Calculated properties

With HSE, we obtain for Fe2PdPt [P4/mmm] a unit cell volume (4 atoms) of 56.55 Å³ and a volume per atom of 14.14 Å³.
With r²SCAN, we obtain for FeMn2Ti [F-43m] a unit cell volume of 209.4 Å³, a number of atoms in the cell of 16 and a volume per atom of 13.09 Å³.
With PET-OMat-S+D3(BJ) (machine-learned potential), we obtain for ScYO4 [Cm] a cell volume V (Z = 2) of 140.9 Å³.
Calculations on Ta3W [Pm-3n] with r²SCAN yield a unit cell volume of 142.2 Å³ and a number of formula units Z of 2.
Calculations on GaIn2PdPt2Zr3 [Amm2] with r²SCAN yield a volume of the unit cell of 339.1 Å³, a number of atoms in the cell of 18 and a volume per atom of 18.84 Å³.
Calculations on ordered Bi2Se2.5S0.5 [Pm] with vdW-DF-C09 yield a conventional cell volume of 284.0 Å³ and a number of atoms in the cell of 10.
With PET-OMAD-S (machine-learned potential), we obtain for ordered Zr0.5Ti0.5Ge [Pmmn] a cell volume of 137.7 Å³ and a number of atoms in the cell of 8.
With r²SCAN, we obtain for NaAgZnSnS4 [I-4] a cell volume of 379.5 Å³ and a number of atoms in the cell of 16.
With PBE+D3(BJ), we obtain for NbSn2Se6 [C2/m] a unit-cell volume of 439.6 Å³ and a number of atoms in the cell of 18.
Calculations on AlGa5InSb7 [R3m] with r²SCAN0+SOC yield a cell volume (hexagonal axes) of 1227 Å³, a number of atoms in the cell of 42 and a volume per atom of 29.23 Å³.
Calculations on GeInSb [Cm] with BEEF-vdW yield a unit cell volume (6 atoms) of 159.5 Å³.
With LDA, we obtain for ordered Si0.5Ge0.5 [P3m1] a unit-cell volume (6 atoms) of 125.6 Å³.
With HSE, we obtain for Ba4Cd [P-1] a cell volume of 275.4 Å³ and a number of atoms in the cell of 5.
With MACE-MPA-0 (machine-learned potential), we obtain for Mg8S7Se [P3m1] a volume of the conventional unit cell of 379.5 Å³ and a number of formula units Z of 1.
With GGA-PBEsol, we obtain for IrRh2 [Immm] a unit-cell volume (6 atoms) of 82.00 Å³ and a volume per atom of 13.67 Å³.
Calculations on L12 ZrAl3 [Pm-3m] with r²SCAN yield a volume of the unit cell (4 atoms) of 68.20 Å³ and a volume per atom of 17.05 Å³.
Calculations on O4SbTa [I41/a] with r²SCAN yield a volume of the conventional unit cell (24 atoms) of 304.5 Å³.
With HSE, we obtain for CNb3 [Cmcm] a cell volume (16 atoms) of 228.4 Å³.
Calculations on B3Ca4LiN6 [Im-3m] with r²SCAN yield a volume of the unit cell of 355.6 Å³, a number of atoms in the cell of 28 and a volume per atom of 12.70 Å³.
Calculations on LaYPt4Pb4 [P4mm] with PET-MAD-S 1.6 (machine-learned potential) yield a unit cell volume (10 atoms) of 245.8 Å³ and a volume per atom of 24.58 Å³.
Calculations on CdCsPrTe3 [Cmcm] with HSE06+D3 yield a unit cell volume of 876.2 Å³ and a number of atoms in the cell of 24.
With SevenNet-l3i5 (machine-learned potential), we obtain for AsBi3Nb4Sc4 [Amm2] a volume of the unit cell (Z = 2) of 529.0 Å³.
With r²SCAN+U, we obtain for AgF6NiY [P-31c] a unit cell volume of 267.7 Å³ and a number of atoms in the cell of 18.
Calculations on AgAuCu4 [C2/m] with EAM (force field) yield a volume of the conventional unit cell of 332.8 Å³ and a number of atoms in the cell of 24.